WFeCo4 in F-43m was studied in DFT (PBEsol), where its density of states N(E) averaged over approximately EF ± 0.4 eV equals 1.335 states/eV per atom, its spin polarization near the Fermi level equals -46.58 % and its max. atomic spin moment ms equals 2.441 μ_B.
Within r2SCAN meta-GGA, AcGa(PO4)2 in P-3 is found to have a ΔE_hull of 17 meV per atom, a cohesive energy of 5.79 eV atom⁻¹, a ρ of 5.49 g/cm³ and an energy of formation including the spin-orbit interaction of -2.803 eV atom⁻¹.